DFT results

crystal  symmetry  theory  result
hexagonal Hg₂NBr  -  r²SCAN+rVV10  avg. Bader charge (Hg) 0.82 e; avg. Bader charge (N) -0.98 e; avg. Bader charge (Br) -0.65 e
Y₃Mg₃Rh₂Zn  P6̄2m, #189  DFT (r2SCAN)  avg. Bader charge (Y) 1.54 e; avg. Bader charge (Mg) 1.33 e; avg. Bader charge (Rh) -2.87 e; avg. Bader charge (Zn) -2.90 e
Cs3TlV2O8  P-3m1  DFT (r2SCAN)  avg. Bader charge (Cs) 0.87 e; avg. Bader charge (Tl) 1.78 e; avg. Bader charge (V) 2.22 e; avg. Bader charge (O) -1.11 e
BaPdV₂O₈  P3̄, #147  DFT (r2SCAN)  avg. Bader charge (Ba) 1.69 e; avg. Bader charge (Pd) 1.65 e; avg. Bader charge (V) 2.24 e; avg. Bader charge (O) -0.98 e
Mg2GaSn2  Cmc21  DFT (r2SCAN)  avg. Bader charge (Mg) 1.47 e; avg. Bader charge (Ga) -0.60 e; avg. Bader charge (Sn) -1.17 e
BaAu₁₂Al₆  R3̄m, #166  DFT (r2SCAN)  avg. Bader charge (Ba) 1.38 e; avg. Bader charge (Au) -1.06 e; avg. Bader charge (Al) 1.89 e
La₂Pd₃Zn₄Al  P4̄m2, #115  DFT (r2SCAN)  avg. Bader charge (La) 1.56 e; avg. Bader charge (Pd) -1.05 e; avg. Bader charge (Zn) -0.20 e; avg. Bader charge (Al) 0.84 e
TiV₂B₆  P6/mmm, #191  DFT (r2SCAN)  avg. Bader charge (Ti) 1.52 e; avg. Bader charge (V) 1.31 e; avg. Bader charge (B) -0.69 e
SrHgF₆  R3̄m, #166  DFT (r2SCAN)  avg. Bader charge (Sr) 1.78 e; avg. Bader charge (Hg) 1.79 e; avg. Bader charge (F) -0.60 e
AcBiV₂O₈  I4̄m2, #119  DFT (r2SCAN)  avg. Bader charge (Bi) 2.14 e; avg. Bader charge (Ac) 2.38 e; avg. Bader charge (V) 2.26 e; avg. Bader charge (O) -1.13 e
LaMn₄Si₂  Cmmm, #65  DFT (r2SCAN)  avg. Bader charge (La) 1.44 e; avg. Bader charge (Mn) 0.20 e; avg. Bader charge (Si) -1.12 e
LaMg₂Pd₂  I4/mmm, #139  DFT (r2SCAN)  avg. Bader charge (La) 1.54 e; avg. Bader charge (Mg) 1.44 e; avg. Bader charge (Pd) -2.20 e
SrSbO₂Br  Cmcm, #63  DFT (r2SCAN)  avg. Bader charge (Sr) 1.63 e; avg. Bader charge (Sb) 1.87 e; avg. Bader charge (O) -1.35 e; avg. Bader charge (Br) -0.80 e
YPd4CuSn2  R-3m  DFT (r2SCAN)  avg. Bader charge (Y) 1.75 e; avg. Bader charge (Pd) -0.69 e; avg. Bader charge (Cu) 0.24 e; avg. Bader charge (Sn) 0.38 e
Sr2Mg3In4  Cmce  DFT (r2SCAN)  avg. Bader charge (Sr) 1.30 e; avg. Bader charge (Mg) 1.27 e; avg. Bader charge (In) -1.61 e
SrBiAuTe₃  P2₁/m, #11  r²SCAN+rVV10  avg. Bader charge (Sr) 1.48 e; avg. Bader charge (Bi) 0.89 e; avg. Bader charge (Au) -0.33 e; avg. Bader charge (Te) -0.68 e
Ba₂InBi₂  Cmc2₁, #36  r²SCAN+rVV10  avg. Bader charge (Ba) 1.27 e; avg. Bader charge (In) 0.00 e; avg. Bader charge (Bi) -1.27 e
Ni6Pt5Cu  Immm  DFT (r2SCAN)  avg. Bader charge (Ni) 0.36 e; avg. Bader charge (Pt) -0.48 e; avg. Bader charge (Cu) 0.22 e
LiCdIn2Br5  Cmc21  r²SCAN+rVV10  avg. Bader charge (Li) 0.89 e; avg. Bader charge (Cd) 1.08 e; avg. Bader charge (In) 0.74 e; avg. Bader charge (Br) -0.69 e
SrFe₂O₄  P2₁/c, #14  r²SCAN+U  avg. Bader charge (Sr) 1.66 e; avg. Bader charge (Fe) 1.78 e; avg. Bader charge (O) -1.30 e
YAg₂Al₅  Immm, #71  DFT (r2SCAN)  avg. Bader charge (Y) 1.69 e; avg. Bader charge (Ag) -2.46 e; avg. Bader charge (Al) 0.65 e
Ca₃PdAg  P2₁/c, #14  DFT (r2SCAN)  avg. Bader charge (Ca) 1.28 e; avg. Bader charge (Pd) -2.05 e; avg. Bader charge (Ag) -1.77 e
Hf₂Ru₅B₂As  P4/mbm, #127  DFT (r2SCAN)  avg. Bader charge (Hf) 1.74 e; avg. Bader charge (Ru) -0.51 e; avg. Bader charge (B) -0.36 e; avg. Bader charge (As) -0.21 e
MnTiSe₃  P2₁/m, #11  r²SCAN+rVV10  avg. Bader charge (Mn) 1.17 e; avg. Bader charge (Ti) 1.70 e; avg. Bader charge (Se) -0.95 e